r2SCAN+rVV10 predicts that the GaTe/WSeS vdW heterojunction has an interfacial binding energy (Eb) of 14.5 meV Å⁻², an interlayer separation of 3.61 angstrom and an interface dipole of -0.0701 eV. r2SCAN+rVV10 predicts that the HfSe2/In2Se3-oct vdW heterojunction has an interfacial binding energy (Eb) of 13.2 meV Å⁻², an interlayer separation of 3.47 angstrom and an interface dipole of -0.0378 eV. r2SCAN+rVV10 predicts that the Cu2WS4/GaSe vdW heterojunction has an interfacial binding energy (Eb) of 12.01 meV Å⁻², an interlayer separation of 3.364 angstrom and an interface dipole of 0.039 eV. r2SCAN+rVV10 predicts that the PbFI/In2Se3-oct vdW heterojunction has an interfacial binding energy (Eb) of 10.87 meV Å⁻² and an interlayer separation of 3.625 angstrom.